First-principles data

| Compound | Space group | Functional | Result |
|---|---|---|---|
| N6 W5 | P6<sub>3</sub>/mcm | OFR2 | unit cell volume (Z = 2) 230.6 Å³ |
| F6 K2 Mg1 Zn1 | Fm-3m | DFT-r2SCAN | unit cell volume (40 atoms) 517.2 Å³; volume per atom 12.93 Å³ |
| Heusler MnFe<sub>2</sub>Si | - | DFT-PBEsol | unit cell volume (16 atoms) 170.3 Å³; volume per atom 10.64 Å³ |
| C1 La1 Nb2 Si2 | P4/mmm | DFT-r2SCAN | unit cell volume (Z = 1) 106.5 Å³ |
| LiYPtGe | F-43m | DFT-r2SCAN | unit cell volume (Z = 4) 271.0 Å³; volume per atom 16.94 Å³ |
| Bi2 Fe1 O6 Sc1 | R3 | DFT-PBE | unit cell volume (hexagonal axes) 409.7 Å³; number of formula units Z 3 |
| Hf1 Mg3 O5 | Pc | DFT-r2SCAN | unit cell volume (36 atoms) 380.2 Å³ |
| Hf1 O4 Pt1 | I4<sub>1</sub>md | SevenNet-l3i5+D3(BJ) (machine-learned potential) | unit cell volume (Z = 4) 287.2 Å³ |